tetragonal Nb5 Sn4 (space group I4/m) was studied in LDA, where its conventional cell volume equals 356.6 Å³ and its number of formula units Z equals 2.
Within HSE06, InTe (space group R3m) is found to have a volume of the unit cell (hexagonal axes) of 471.8 Å³, a number of atoms in the cell of 12 and a volume per atom of 39.32 Å³.
Within Stillinger-Weber (force field), tetragonal Cd2 Se1 Te1 (space group P-4m2) is found to have a conventional cell volume (4 atoms) of 122.9 Å³.
Within PET-OMat-S (machine-learned potential), tetragonal Cu1 Pt1 Zr2 (space group P4/mmm) is found to have a cell volume V (4 atoms) of 72.41 Å³.
Within rev-vdW-DF2, monoclinic As4 O2 S3 Se1 (space group Cm) is found to have a cell volume V of 390.8 Å³ and a number of atoms in the cell of 20.
InAl2PAs2 (space group I-4m2) was studied in GGA-PBEsol, where its unit cell volume (Z = 2) equals 283.6 Å³.
tetragonal Au1 Ga2 La3 (space group P4/mmm) was studied in LDA, where its conventional cell volume (Z = 1) equals 148.4 Å³.
monoclinic Ge3 Nb10 V7 (space group C2/m) was studied in r²SCAN, where its unit cell volume equals 635.2 Å³ and its number of formula units Z equals 2.
Within CHGNet 0.3.0 (machine-learned potential), cubic Cs2NiF6 (cesium hexafluoronickelate(IV)) (space group Fm-3m) is found to have a unit cell volume (Z = 4) of 738.9 Å³.
monoclinic Ga1 In3 N6 Sc2 (space group Cm) was studied in optB88-vdW, where its cell volume V equals 292.4 Å³, its number of formula units Z equals 2 and its volume per atom equals 12.18 Å³.
HfNb3N4 (space group Pm-3m) was studied in r²SCAN, where its unit-cell volume equals 87.38 Å³, its number of formula units Z equals 1 and its volume per atom equals 10.92 Å³.
Within revPBE+D3(BJ), Ag5PS4I2 (space group Amm2) is found to have a unit cell volume of 551.2 Å³ and a number of formula units Z of 2.
Within GGA-PBEsol, cubic C1 Sn7 (space group P-43m) is found to have a cell volume V of 234.2 Å³ and a number of formula units Z of 1.
Within GGA-PBEsol, orthorhombic Mo1 W1 (space group Cmmm) is found to have a volume of the unit cell of 61.94 Å³ and a number of atoms in the cell of 4.
Within PET-OMAD-S+D3(BJ) (machine-learned potential), monoclinic Hf1 S4 Zr1 (space group C2/m) is found to have a unit cell volume of 244.1 Å³ and a number of formula units Z of 2.
Within r²SCAN+rVV10, rhombohedral Ca1 Cs4 I6 (space group R-3c) is found to have a volume of the conventional unit cell (hexagonal axes) of 3273 Å³, a number of formula units Z of 6 and a volume per atom of 49.59 Å³.